Calculated properties

tetragonal Cd2 Hg1 Li3 Sb3 in I-4m2, temperature: 600
functional: self-consistent phonons (a learned potential corrected by r2SCAN, on DFT's structure as the potential relaxed it when warm)
vibrational free energy at 600 K from SCPH with an r2SCAN-corrected potential: -197.9 meV atom⁻¹
S_vib (600 K, SCPH, r2SCAN-corrected MLIP): 514.8 J/(mol K)
SCPH stabilisation temperature with a machine-learned force field corrected to the r2SCAN level: 0.0 K
lattice anharmonicity σ at 600 K (SCPH with an r²SCAN-corrected force field, zero-point effects omitted): 0.46

TlCuSb2Te4 in R3m, temperature: 600
functional: self-consistent phonons (a learned potential corrected by r2SCAN, on DFT's structure as the potential relaxed it when warm)
vibrational free energy at 600 K from SCPH with an r2SCAN-corrected potential: -266.2 meV atom⁻¹
S_vib (600 K, SCPH, r2SCAN-corrected MLIP): 542.4 J/(mol K)
lattice anharmonicity σ at 600 K (SCPH with an r²SCAN-corrected force field, zero-point effects omitted): 0.50